## zinc-blende GaAs in F-43m
r2SCAN+rVV10 results
conventional cell volume: 180.0 Å³
number of formula units Z: 4

## LiLa2CoO6 in R-3
r2SCAN results
conventional cell volume (hexagonal axes, 30 atoms): 333.0 Å³

## SiTeS in Ima2, No. 46
PET-OMat-S+D3(BJ) (machine-learned potential) results
conventional cell volume (Z = 4): 344.8 Å³

## ordered In0.5Ga0.5P0.5Sb0.5 in Pmm2, No. 25
PBE results
conventional cell volume: 112.5 Å³
number of atoms in the cell: 4

## lead(II) bromide (PbBr2) in P6_3mc, No. 186
LDA results
conventional cell volume: 195.4 Å³
number of atoms in the cell: 6
volume per atom: 32.57 Å³

## indium(III) chloride (InCl3) in P6_3/mmc, No. 194
HSE06+D3 results
conventional cell volume: 233.9 Å³
number of formula units Z: 2

## PdCo2Si6 in Immm, No. 71
PBEsol results
conventional cell volume: 242.3 Å³
number of formula units Z: 2

## ScCu2GaO4 in P-3m1, No. 164
r2SCAN results
conventional cell volume: 94.46 Å³
number of formula units Z: 1

## CsInSn2Te6 in P1, No. 1
HSEsol results
conventional cell volume: 402.1 Å³
number of formula units Z: 1

## L12 TiZn3 in Pm-3m, No. 221
PBE results
conventional cell volume (4 atoms): 60.16 Å³

## CoPtNi in P3m1, No. 156
PBEsol results
conventional cell volume: 36.89 Å³
number of atoms in the cell: 3
volume per atom: 12.30 Å³

## palladium diphosphide (PdP2) in C2/c, No. 15
HSE06 results
conventional cell volume (Z = 4): 200.9 Å³
volume per atom: 16.74 Å³

## YCu2InO4 in P-3m1, No. 164
r2SCAN results
conventional cell volume: 116.2 Å³
number of formula units Z: 1

## GaB3N2P2 in Pmm2, No. 25
rVV10 results
conventional cell volume (Z = 1): 111.8 Å³

## STO (SrTiO3) in R3m, No. 160
PBEsol results
conventional cell volume (hexagonal axes, Z = 3): 177.4 Å³

## Y8Al3Ge9 in C2/m
r2SCAN results
conventional cell volume: 857.6 Å³
number of formula units Z: 2

## Cu4AuPO4 in P-1, No. 2
r2SCAN+rVV10 results
conventional cell volume (80 atoms): 964.8 Å³
volume per atom: 12.06 Å³

## Ca2ScNbO6 in P2_1/c, No. 14
r2SCANh results
conventional cell volume (20 atoms): 242.2 Å³
volume per atom: 12.11 Å³

## InBNAs in P3m1
PBEsol results
conventional cell volume: 59.15 Å³
number of formula units Z: 1

## Hg2ZnTe3 in Imm2, No. 44
Stillinger-Weber (force field) results
conventional cell volume (Z = 2): 381.7 Å³

## indium(III) oxide (In2O3) in Cmc2_1, No. 36
HSE06 results
conventional cell volume (20 atoms): 391.4 Å³
volume per atom: 19.57 Å³

## La2IrGa2 in C2/m, No. 12
r2SCAN results
conventional cell volume: 498.2 Å³
number of atoms in the cell: 20

## MgHg5S2Te4 in P3m1, No. 156
PET-MAD-S 1.6+D3(BJ) (machine-learned potential) results
conventional cell volume: 376.3 Å³
number of atoms in the cell: 12

## cesium bismuth telluride (CsBi4Te6) in C2/m, No. 12
MS2 results
conventional cell volume: 3218 Å³
number of atoms in the cell: 88

## CaBe2P2 in P-3m1
PBEsol results
conventional cell volume (Z = 1): 78.24 Å³
volume per atom: 15.65 Å³

## SrMg5Hg2 in Immm
r2SCAN results
conventional cell volume (Z = 2): 400.0 Å³

## In3Al8BiSb12 in P1, No. 1
HSEsol results
conventional cell volume (24 atoms): 741.1 Å³

## CoCr2Se4 in C2/m, No. 12
r2SCAN results
conventional cell volume: 259.3 Å³
number of formula units Z: 2

## C15 GdFe2
PBE0 results
conventional cell volume (24 atoms): 427.0 Å³

## Ir2Ru in Immm, No. 71
BEEF-vdW results
conventional cell volume: 86.30 Å³
number of atoms in the cell: 6

## CsScTe2 in C2/c, No. 15
r2SCAN results
conventional cell volume (64 atoms): 2861 Å³
volume per atom: 44.71 Å³

## Mg2Sc2Nb in I4/mmm
OFR2 results
conventional cell volume: 215.1 Å³
number of atoms in the cell: 10